r2SCAN+U run on Cs2CoAl2O5 in R-3m finished: heat of formation = -2.36 eV per atom
r2SCAN+rVV10 run on LaBiOS2 in P4/nmm finished: calculated density = 6.26 g/cm^3, energy above the convex hull of competing phases = -5 meV per atom, cohesive energy of the solid = 5.14 eV per atom
DFT-PBE run on HfNi5 in P6/mmm finished: calculated density = 10.23 g/cm^3, energy above the convex hull of competing phases = 59 meV per atom, cohesive energy of the solid = 5.32 eV per atom, density of states at the Fermi energy = 1.07 per eV per atom
derived from r2SCAN and from Eliashberg theory (on PBEsol's linear response) run on Zr6IrPb2 in P-62m finished: thermodynamic critical field μ₀H_c(T = 0 K) = 49 mT
DFT-HSE06 run on LiNbO3-type MgTiO3 in R3c finished: net magnetization = 0.00 μ_B/atom
r2SCANh run on Rb2NbSCl5 in Cm finished: calculated min. direct gap = 3.01 eV, calculated density = 3.10 g/cm^3, energy above the convex hull of competing phases = 13 meV per atom
HSE06+D3 run on KGeF3 in P21/m finished: heat of formation = -2.57 eV per atom
DFT-PBE run on AuCu2In in P3m1 finished: calculated energy gap = 0.00 eV
linear response in PBEsol run on ZrRh6Si4 in P-6m2 finished: electron-phonon mass enhancement parameter λ = 0.29
DFT-PBEsol run on Li3Sb in Fm-3m, +0.8% uniaxial strain along [110] finished: calculated density = 3.445 g/cm^3, average nearest-neighbor distance ⟨dNN⟩ = 2.811 angstrom, d_min(Sb–first shell) = 2.810 angstrom, first-shell Sb bond distance (max.) = 2.821 angstrom, mean transverse strain ε_trans = -0.147 %; vs measured: unstrained Li3Sb (β, Fm-3m): density 3.34 g/cm³ (X-ray density)
RPBE against the same structure run on TiS in P63/mmc, compare: structure finished: RPBE energy relative to the lower-energy structure reported for its trial = 50 meV per atom
PBEsol+DMFT at 600 K with U = 7 eV run on Cs2NaCrCl6 in Fm-3m, u: 7.0, double counting: following, kelvin: 600 finished: DMFT magnetic-ion character of the band-edge states (lesser of the two edge values, 0 if there is no gap or a broad band defines it) = 68 %